{"compound": "PbSnTe2", "space_group": "No. 38", "system": "two-dimensional (2D) nanosheet, 3 ML", "method": "rSCAN", "effective mass of electrons [m0]": 0.12}
{"compound": "BaPd2O3", "space_group": "No. 141", "method": "r2SCAN", "effective mass of electrons [m0]": 1.20}
{"compound": "AgSn2BrCl4", "space_group": "No. 12", "method": "r²SCAN+rVV10", "effective mass of electrons [m0]": 0.59}
{"compound": "Cd4S3Te", "space_group": "P3m1", "method": "HLE16", "effective mass of electrons [m0]": 0.22}
{"compound": "PoSe2", "space_group": "No. 12", "method": "r²SCAN+rVV10", "remark": "doubtful", "effective mass of electrons [m0]": 0.17}
{"compound": "Rb2CdSiTe4", "space_group": "No. 121", "method": "r²SCAN+rVV10", "effective mass of electrons [m0]": 0.38}
{"compound": "C10H8I2N2Pt", "space_group": "No. 15", "system": "external pressure of 2 GPa", "method": "TM", "remark": "doubtful", "effective mass of electrons [m0]": 2.49}
{"compound": "K3WO4F", "space_group": "P-43m", "method": "TASK", "remark": "doubtful", "effective mass of electrons [m0]": 6.96}
{"compound": "InGaAl2BSb5", "space_group": "Cm", "method": "mBJ", "effective mass of electrons [m0]": 0.14}
{"compound": "Cs5AuO2Se", "space_group": "P4/mmm", "method": "r2SCAN", "effective mass of electrons [m0]": 1.01}
{"compound": "MgCoTeO6", "space_group": "P-31c", "method": "r²SCAN+U", "effective mass of electrons [m0]": 6.70}
{"compound": "Be4TeO7", "space_group": "No. 216", "method": "r2SCAN", "effective mass of electrons [m0]": 0.35}
{"compound": "spinel Li2ZnMn3O8", "method": "r²SCAN+U", "effective mass of electrons [m0]": 1.40}
{"compound": "PbCd2Hg2Se5", "space_group": "No. 119", "method": "PBEsol", "remark": "doubtful: the gap is so narrow that the bands may be inverted", "effective mass of electrons [m0]": 0.08}
{"compound": "TlGeIBr2", "space_group": "No. 8", "method": "r²SCAN+rVV10", "effective mass of electrons [m0]": 0.19}
{"compound": "Cs3ScNp2S6", "space_group": "No. 12", "method": "r²SCAN+rVV10", "effective mass of electrons [m0]": 0.54}
{"compound": "Rb3LaPm2Te6", "space_group": "No. 12", "method": "r²SCAN+rVV10", "effective mass of electrons [m0]": 0.53}
{"compound": "VIrSn", "space_group": "F-43m", "method": "r2SCAN", "effective mass of electrons [m0]": 0.44}
{"compound": "Rb2TiCl2F4", "space_group": "No. 12", "method": "r2SCAN", "effective mass of electrons [m0]": 34.00}
{"compound": "Cs3Rb2NaAs2", "space_group": "No. 156", "method": "r²SCAN+rVV10", "effective mass of electrons [m0]": 0.19}
{"compound": "Rb4SrMn3F12", "space_group": "No. 229", "method": "r²SCAN+U", "effective mass of electrons [m0]": 0.50}
{"compound": "CH8N4O4S", "space_group": "No. 2", "system": "external pressure of 0.5 GPa", "method": "optB88-vdW", "remark": "doubtful", "effective mass of electrons [m0]": 5.99}
{"compound": "NaMo2(PO4)3", "space_group": "No. 5", "method": "r²SCAN+U", "effective mass of electrons [m0]": 6.00}
{"compound": "CdAl2O4", "space_group": "No. 74", "method": "r2SCAN", "effective mass of electrons [m0]": 0.32}
{"compound": "RbTlCdF4", "space_group": "I4mm", "method": "r2SCAN", "effective mass of electrons [m0]": 0.59}
{"compound": "Bi24V2O41", "space_group": "No. 16", "method": "r2SCAN", "effective mass of electrons [m0]": 0.79}
{"compound": "Y2ScGaN4", "space_group": "No. 25", "method": "PBEsol", "effective mass of electrons [m0]": 0.21}
{"compound": "C4H10Cl2N10Zn", "space_group": "No. 15", "system": "+3.6% (001) biaxial strain", "method": "HSE06+D3", "remark": "doubtful", "effective mass of electrons [m0]": 5.87}
{"compound": "Zr(PO4)F", "space_group": "No. 15", "method": "r2SCAN", "effective mass of electrons [m0]": 2.10}
{"compound": "TiPdPb", "space_group": "No. 216", "method": "TASK", "effective mass of electrons [m0]": 1.06}
{"compound": "Fe3(BO3)F3", "space_group": "No. 176", "method": "r²SCAN+U", "effective mass of electrons [m0]": 0.53}
{"compound": "K2Ca3F8", "space_group": "No. 12", "method": "r2SCAN", "effective mass of electrons [m0]": 0.65}